Computed values

Fe(110)/baddeleyite-structured ZrO2(001) by r2SCAN+rVV10 with HSE06 band edges -> electron injection barrier 1.40 eV
C4 La1 Sr1 in C2/m, no. 12 by r2SCAN meta-GGA -> product of resistivity and electron mean free path along the least favourable axis 44.6 ×10⁻¹⁶ Ω m²
C1 Co1 La2 Pt1 in P4/mmm, no. 123 by r2SCAN meta-GGA -> lightness in the CIE L*a*b* color space 76, a* coordinate in CIELAB color space 0.00, CIE b* 7, C* (CIELAB color) 7
CeGa2 in P6/mmm, (20-21) surface by r2SCAN meta-GGA -> surface formation energy 1.33 J/m²
Ca2 Ge3 O8 in C2/m, no. 12, Li substitutional on Ca (Li(Ca)), growth conditions giving the lowest defect formation energy by r2SCAN with HSE06 band edges (remark: further charges may be stable) -> energy of defect formation with the Fermi level at the gap centre 0.79 eV
Fe4Ni15Ge in P4/mmm by r2SCAN meta-GGA -> orbital-resolved DOS at E_F for Fe 3d (eV⁻¹ per Fe atom) 0.24, orbital-resolved DOS at E_F for Ni 3d (eV⁻¹ per Ni atom) 0.63, orbital-resolved DOS at E_F for Ge 4s (eV⁻¹ per Ge atom) 0.035, orbital-resolved DOS at E_F for Ge 4p (eV⁻¹ per Ge atom) 0.21
film of face-centered cubic Al(100) on trigonal Te(10-10) by r2SCAN+rVV10 with HSE06 band edges (remark: this method failed a lab check: a barrier's change between two metals on one substrate) -> electron injection barrier 0.331 eV, hole injection barrier 0.0811 eV
Ca1 In5 Ru1 in P4/mmm, no. 123 by r2SCAN meta-GGA -> avg. Im ε_inter for λ from 800 to 2500 nm 34
Co1 Hf3 Ni2 in P4/mmm, no. 123 by r2SCAN meta-GGA -> Im ε_inter at ħω = 3 eV 14, Im ε_inter at ħω = 5 eV 13
Ag2 F5 In1 in Cmcm, no. 63 by r2SCAN + spin-orbit coupling (remark: The undoped crystal's own electrons and holes change the coefficient by 10 μV/K or more up to 10¹⁸ per cm³ at 900 K, and the second set's often at heavier doping and lower temperature too. Those values hang on the gap, and on giving electrons and holes the same relaxation time. r2SCAN usually makes a gap too narrow. HSE06 gives these bands a gap of 2.95 eV; The holes are so heavy that they may hop rather than move in bands, which the calculation assumes) -> ratio of electrical conductivity to relaxation time at 900 K without doping 0.0012 ×10¹⁸ per Ω m s
Be1 Mg1 Te2 in I-42d, no. 122 by HSE06 hybrid DFT -> HSE06 hole complexity factor 1.1, HSE06 hole effective mass along the lightest direction 0.56 mₑ, HSE06-calculated hole mass m_h along the highest-mass direction 0.65 mₑ, HSE06 minimum direct VB1–VB2 splitting near the VBM 0.02 eV, assured hole complexity factor calculated with the HSE06 hybrid functional 1.1, assured DOS mass m_d* for holes from HSE06 0.64 mₑ
Ba2 Ca1 O6 U1 in C2/m, no. 12, F substitutional on O (F(O)), 4i, frac. coords. 0.27 0 0.19, growth conditions minimizing the defect's E_form by r2SCAN with HSE06 band edges -> energy of defect formation with the Fermi level at the gap centre -0.42 eV
Ba4 Ge1 Sb1 in C2/c, no. 15 by r2SCAN meta-GGA -> net spin moment with SOC 0.88 μB per formula unit
Bi2GaO5 in C2/c by r2SCAN+rVV10 -> net spin moment 0.00 μ_B/atom
Ge1 Li2 S2 Se2 Sr1 in C2, no. 5, under biaxial strain of -2% in the (001) plane by r2SCAN meta-GGA (remark: without LO-TO splitting) -> maximum zone-center phonon frequency (no LO-TO splitting) 403 cm^-1
Ag1 Au1 Se4 Y2 in P-6m2, no. 187 by r2SCAN+rVV10 -> pressure coefficient of the band gap dE_g/dP -96.5 meV/GPa, calculated band-gap deformation potential dE_g/d ln V 4.17 eV, calculated dE_g^dir/d ln V 4.17 eV, bulk modulus 43.3 GPa